formula	space group	theory	remark	result
Cu3 O6 Ra1 Sm1 Sr1	P4mm	hybrid DFT (HSE06)	4f moments left out	sizes of the largest moments within atomic spheres (Cu) 0.68 μB
Mg1 O14 P4 V3	P2$_1$/c	hybrid DFT (HSE06)	-	sizes of the largest moments within atomic spheres (V) 2.23 μB
Ag2 Ce1 Cl8 Cu1	P$\bar{1}$	hybrid DFT (HSE06)	-	sizes of the largest moments within atomic spheres (Cu) 0.64 μB
Ba1 F2 Fe1 O4 P1	P2$_1$/c	hybrid DFT (HSE06)	-	sizes of the largest moments within atomic spheres (Fe) 4.08 μB
Mg31 Ni1 O32	Pm$\bar{3}$m	hybrid DFT (HSE06)	-	sizes of the largest moments within atomic spheres (Ni) 1.71 μB
Co1 K2 O2	P2$_1$/c	hybrid DFT (HSE06)	-	sizes of the largest moments within atomic spheres (Co) 2.34 μB; sizes of the largest moments within atomic spheres (O) 0.19 μB
MnInIBr2	P21/m	hybrid DFT (HSE06)	-	sizes of the largest moments within atomic spheres (Mn) 4.43 μB
Ni2 O6 Pa1 Tl3	C2/m	hybrid DFT (HSE06)	-	sizes of the largest moments within atomic spheres (Ni) 1.71 μB
Mg1 Ni2 O6 Te1	P2$_1$/c	hybrid DFT (HSE06)	-	sizes of the largest moments within atomic spheres (Ni) 1.70 μB